Q: What does DFT-PBEsol give for hcp copper?
A: The volume of the unit cell is 22.45 Å³ and the number of atoms in the cell is 2.

Q: What does r²SCAN+rVV10 give for SnGaCuSe4 (I-4)?
A: The cell volume V (Z = 2) is 343.6 Å³ and the volume per atom is 24.54 Å³.

Task: estimate the DFT-HSE06 result for VScNO (P4/mmm).
Answer: volume of the conventional unit cell 42.15 Å³, number of atoms in the cell 4 and volume per atom 10.54 Å³

Task: estimate the DFT-r2SCAN result for HfZrSbAs (P-3m1).
Answer: volume of the conventional unit cell 176.2 Å³, number of formula units Z 2 and volume per atom 22.03 Å³

Task: estimate the SevenNet-l3i5 (machine-learned potential) result for K2SnCl6 (Fm-3m).
Answer: unit cell volume (Z = 4) 1074 Å³ and volume per atom 29.82 Å³

Task: estimate the optB86b-vdW result for yttrium oxybromide (P4/nmm).
Answer: unit cell volume (6 atoms) 122.9 Å³

Q: What does PET-OMat-S (machine-learned potential) give for W2Mo3 (C2/m)?
A: The cell volume V is 159.4 Å³, the number of formula units Z is 2 and the volume per atom is 15.94 Å³.

Task: estimate the DFT (LDA) result for NbRuC (P3m1).
Answer: unit cell volume 37.26 Å³, number of atoms in the cell 3 and volume per atom 12.42 Å³

Task: estimate the HSE06+D3 result for lithium yttrium iodide (C2/m).
Answer: unit cell volume 611.6 Å³ and number of formula units Z 2

Q: What does DFT-r2SCAN give for Re2AgN4 (I-42m)?
A: The volume of the conventional unit cell is 212.7 Å³ and the number of atoms in the cell is 14.

Task: estimate the OFR2 result for wurtzite InN (P63mc).
Answer: conventional cell volume (4 atoms) 62.35 Å³

Q: What does DFT-r2SCAN give for AlAu5Mg4 (P4/mmm)?
A: The volume of the conventional unit cell (10 atoms) is 171.9 Å³.